Simulation summary

the Boltzmann equation for a metal (r²SCAN, scaled by Ziman's formula, with PBEsol's spin-orbit correction) gives monoclinic Pt1 Si2 Zr2 (space group C2/m) (spin-orbit: if heavy) a phonon-limited resistivity at 77 K by Ziman's formula in r2SCAN, with any correction for spin-orbit coupling of 12.04 μΩ cm.
the Boltzmann equation for a metal (r²SCAN, scaled by Ziman's formula, with PBEsol's spin-orbit correction) gives trigonal Bi4 Cs1 Hf3 Sb1 (space group P3m1) a phonon-limited resistivity at 77 K by Ziman's formula in r2SCAN, with any correction for spin-orbit coupling of 16.21 μΩ cm.